Simulation summary

When trigonal Mo2GeC (No. 156) is calculated with DFT (PBE), the cell volume is 64.42 Å³ and the number of formula units Z is 1.
We ran DFT (PBEsol) on orthorhombic Co3Ni3Cu10 (No. 65) and found that its unit-cell volume (Z = 2) is 351.6 Å³.
We ran PET-OMat-S (machine-learned potential) on TiVWFe9 (R3m) and found that its unit cell volume (hexagonal axes, 36 atoms) is 413.8 Å³.
When hexagonal Sr2ZnSn3 (No. 194) is calculated with DFT (r2SCAN), the conventional cell volume (12 atoms) is 365.4 Å³ and the volume per atom is 30.45 Å³.
When rhombohedral CaCdSe2 (No. 166) is calculated with r2SCAN+rVV10, the unit cell volume (hexagonal axes, 12 atoms) is 290.5 Å³.
When trigonal ZnGa2ON2 (No. 156) is calculated with r2SCAN+rVV10, the conventional cell volume (Z = 2) is 137.2 Å³.
When fcc gold is calculated with rev-vdW-DF2, the unit cell volume is 70.06 Å³ and the number of atoms in the cell is 4.
When trigonal SrZn2As2 (No. 164) is calculated with PBE+rVV10L, the conventional cell volume (Z = 1) is 113.3 Å³ and the volume per atom is 22.66 Å³.